formula	symmetry	system	theory	remark	result
monoclinic CdGeO₅Pt	C2/c, #15	N-on-O substitution, Wyckoff position 8f (0.11, 0.21, 0.62)	DD-RSH-CAM	-	(0/−) charge transition level above the VBM 0.92 eV; (0/−) charge transition level below the CBM 2.49 eV
rutile SnO2	P42/mnm	interstitial Co	HSE06 hybrid DFT	-	(3+/2+) charge transition level above the VBM 0.97 eV; (3+/2+) charge transition level below the CBM 1.87 eV
B20 RuGe	P213	B on Ge's site	r2SCAN with HSE06 band edges	-	(0/−) charge transition level above the VBM 0.01 eV; (0/−) charge transition level below the CBM 0.60 eV
orthorhombic ILaO₉V₂	Pbcm, #57	La on the vanadium site, Wyck. 4c, x/a = 0.47, y/b = 0.25, z/c = 0	HSE06 hybrid DFT	-	(2+/+) charge transition level above the VBM 1.09 eV; (2+/+) charge transition level below the CBM 2.87 eV
YAgTe2	P-421m	Zr on Y's site	HSE06 hybrid DFT	-	(+/0) charge transition level above the VBM 0.71 eV; (+/0) charge transition level below the CBM 0.74 eV
monoclinic AsRh₂SbTi₂	Pm, #6	S-on-As substitution, site 1b, x/a = 0.12, y/b = 0.5, z/c = 0.87	HSE06 hybrid DFT	-	(+/0) charge transition level above the VBM 1.24 eV; (+/0) charge transition level below the CBM 0.26 eV
orthorhombic Ag₂F₂O₆Se₂Zr	Cmce, #64	Zr on the Ag site, 8d: 0.22, 0, 0	HSE06 hybrid DFT	further charges may be stable	(3+/+) charge transition level above the VBM 1.45 eV; (3+/+) charge transition level below the CBM 2.30 eV
monoclinic F₈Sc₂Sr	C2/m, #12	H in an interstitial position	r2SCAN with HSE06 band edges	further charges may be stable	(+/−) charge transition level above the VBM 6.38 eV; (+/−) charge transition level below the CBM 1.73 eV
triclinic CuO₆Y₃	P-1, #2	Cu on the Y site, 2i position, fractional coordinates 0.39, 0.47, 0.73	HSE06 hybrid DFT	-	(0/−) charge transition level above the VBM 1.21 eV; (0/−) charge transition level below the CBM 1.05 eV
orthorhombic AgAlSeTe	I2₁2₁2₁, #24	N-on-Se substitution	r2SCAN+rVV10 with HSE06 band edges	-	(0/−) charge transition level above the VBM 0.16 eV; (0/−) charge transition level below the CBM 1.91 eV
rhombohedral Lu₆O₁₂W	R-3, #148	W on the Lu site	HSE06 hybrid DFT	further charges may be stable	(3+/2+) charge transition level above the VBM 2.83 eV; (3+/2+) charge transition level below the CBM 1.49 eV
hexagonal AlGaTe₂	P-6m2, #187	vacancy on the Te sublattice, crystallographic position 2i, (x, y, z) = (2/3, 1/3, 0.14)	DD-RSH-CAM	-	(0/−) charge transition level above the VBM 0.79 eV; (0/−) charge transition level below the CBM 0.64 eV; (−/2−) charge transition level above the VBM 1.09 eV; (−/2−) charge transition level below the CBM 0.34 eV
orthorhombic HfS₃Sn	Pnma, #62	Nb-on-Hf substitution	DD-RSH-CAM	-	(+/0) charge transition level above the VBM 0.79 eV; (+/0) charge transition level below the CBM 1.03 eV; (0/−) charge transition level above the VBM 1.20 eV; (0/−) charge transition level below the CBM 0.62 eV; (−/2−) charge transition level above the VBM 1.71 eV; (−/2−) charge transition level below the CBM 0.11 eV
cubic Sc2O3	Ia-3	Zr on Sc's site next to a vacancy of Sc	r2SCAN meta-GGA	the host may rearrange around Zr_Sc–v_Sc(+2); the host may rearrange around Zr_Sc–v_Sc(+1)	(2+/+) charge transition level above the VBM 0.02 eV
hexagonal CuGeLa₃S₇	P6₃, #173	F-on-S substitution, Wyck. 6c, x/a = 0.11, y/b = 0.59, z/c = 0.73	HSE06 hybrid DFT	-	(+/−) charge transition level above the VBM 1.67 eV; (+/−) charge transition level below the CBM 1.03 eV
monoclinic Cd₂O₁₇P₆	P2₁/c, #14	C-on-O substitution, at (0, 0, 0), Wyckoff 2a	DD-RSH-CAM	By its imaginary polar vibration the perfect crystal would distort at 0 K, and these numbers are for the undistorted form	(2+/+) charge transition level above the VBM 3.01 eV; (2+/+) charge transition level below the CBM 6.55 eV; (+/0) charge transition level above the VBM 3.26 eV; (+/0) charge transition level below the CBM 6.30 eV; (0/−) charge transition level above the VBM 6.00 eV; (0/−) charge transition level below the CBM 3.56 eV